| formula | space group | system | functional | remark | result |
|---|---|---|---|---|---|
| Zr₀.₉₃₈V₀.₀₆₂O₂ | P2₁/c, monoclinic | random solid solution | DFT (r2SCAN) | - | mixing energy 14.1 meV/atom; interaction parameter 0.722 eV per shared site; net spin moment 0.02 μB/atom; density 5.72 g/cm³; volume above Vegard's law 0.5 % |
| Co0.5Fe0.5B | Pnma | random alloy | DFT (r2SCAN) | - | mixing energy 31.3 meV/atom; interaction parameter 0.250 eV per shared site; density 7.23 g/cm³; volume above Vegard's law -0.2 % |
| Mo0.119Cr0.881Si2 | P6222 | random alloy | DFT (r2SCAN) | - | mixing energy 10.5 meV/atom; interaction parameter 0.302 eV per shared site; density 5.32 g/cm³; volume above Vegard's law 0.3 % |
| HgTeS (11.4% S) | F4̄3m, cubic | random solid solution | r²SCAN+rVV10 | - | mixing energy 7.7 meV/atom; interaction parameter 0.153 eV per shared site; density 7.86 g/cm³; volume above Vegard's law -0.2 % |
| Cu₂Cd₀.₂₅Co₀.₇₅SnS₄ | I4̄2m, tetragonal | random solid solution | DFT (r2SCAN) | - | mixing energy 3.6 meV/atom; interaction parameter 0.156 eV per shared site; density 4.68 g/cm³ |
| Mo₀.₅Mn₀.₅O₂ | P4₂/mnm, tetragonal | random solid solution | r²SCAN+U | - | mixing energy -33.3 meV/atom; interaction parameter -0.400 eV per shared site; net spin moment 0.83 μB/atom; density 5.50 g/cm³; volume above Vegard's law 4.5 % |
| YCr₀.₇₅Mn₀.₂₅O₃ | Pnma, orthorhombic | random solid solution | r²SCAN+U | - | mixing energy 11.0 meV/atom; interaction parameter 0.294 eV per shared site; net spin moment 0.00 μB/atom; density 5.71 g/cm³; volume above Vegard's law -0.3 % |
| NiMgGeO4 | Fd-3m | random alloy | r²SCAN+U | - | mixing energy -7.0 meV/atom; interaction parameter -0.099 eV per shared site; net spin moment 0.00 μB/atom; density 5.21 g/cm³; volume above Vegard's law -0.1 % |
| Ta₀.₅W₀.₅Se₂ | P6₃/mmc, hexagonal | random solid solution | r²SCAN+rVV10 | - | mixing energy 11.9 meV/atom; interaction parameter 0.143 eV per shared site; net spin moment 0.00 μB/atom; density 8.79 g/cm³; volume above Vegard's law -0.6 % |
| (Bi₀.₈₇₅Cr₀.₁₂₅)₂S₃ | P1, triclinic | random solid solution | r²SCAN+rVV10 | The cell didn't keep the structure that is given, since its atoms moved up to 1.4 Å from their sites, so its values are those of a distorted form | mixing energy 24.4 meV/atom; interaction parameter 0.557 eV per shared site; net spin moment 0.15 μB/atom; density 6.20 g/cm³; volume above Vegard's law 4.5 % |
| Sr₂.₂Ba₀.₈V₂O₈ | R3̄m, rhombohedral | random solid solution | DFT (r2SCAN) | The cell didn't keep the structure that is given, since the atoms of one kind of site moved 0.18 Å together, so its values are those of a distorted form | mixing energy 5.6 meV/atom; interaction parameter 0.125 eV per shared site; density 4.66 g/cm³; volume above Vegard's law 0.4 % |
| Zr₂Si₀.₅Ir₀.₅ | I4/mcm, tetragonal | random solid solution | DFT (r2SCAN) | - | mixing energy 45.4 meV/atom; interaction parameter 0.545 eV per shared site; density 8.21 g/cm³; volume above Vegard's law -0.8 % |